We ran r2SCAN meta-GGA on the (110) surface plane of hafnium titanate (HfTiO4) in I41md (outermost layer 2 O, subsurface HfTi) and found that its half the trace of the surface stress tensor (tensile positive) is 0.1 N/m.
We ran r2SCAN meta-GGA on CoPt5Sb in P4/mmm and found that its electric field gradient (EFG) Vzz at cobalt nuclei is 0.84 ×10²¹ V/m², its ηQ(Co) is 0.24, its modulus of the cobalt nuclear quadrupole coupling e²Qq/h is 8.54 MHz, its highest nuclear quadrupole resonance frequency of cobalt is 1.82 MHz, its electric field gradient (EFG) Vzz at antimony nuclei is -3.91 ×10²¹ V/m² and its ηQ(Sb) is 0.07.
We ran r2SCAN meta-GGA on CuMn4AlSe8 in F-43m and found that its mean on-site interatomic force constant (IFC) for Cu is 71 N/m, its mean on-site interatomic force constant (IFC) for Mn is 106 N/m, its mean on-site interatomic force constant (IFC) for Al is 136 N/m and its mean on-site interatomic force constant (IFC) for Se is 100 N/m.
We ran optB86b-vdW+U on CaMnF6 in R-3 and found that its maximum local spin moment is 2.908 μB.
We ran r2SCAN meta-GGA on Zr2FeGe2 in P4/mbm and found that its mean imaginary part of the interband dielectric function from 800 to 2500 nm is 33.
We ran HSE06 hybrid DFT on Ta3Nb2 in R-3m (in the Ta3Mo2 lattice) and found that its lowest zone-centre optic mode frequency (negative when imaginary) is 115.7 cm⁻¹.
We ran r2SCAN+rVV10 on Fd-3m ScNi2(100) on R-3m KLaO2(10-14) (remark: this method failed a lab check: work of separation) and found that its work of separation is 1.35 J/m^2.
We ran r2SCAN meta-GGA on the (010) surface plane of arsenopyrite-type RuSbTe and found that its surface energy σ is 1.0 J/m^2.